Computed values

amorphous Si59C41 at 2.474 g/cm³ by r2SCAN+rVV10 (remark: a learned potential made the glass) => calculated pressure -7.2 GPa
glassy B₂₉N₂₅H₂₃Si₂₃ (1.845 g/cm3) by r2SCAN+rVV10 (remark: a learned potential made the glass) => calculated pressure 0.8 GPa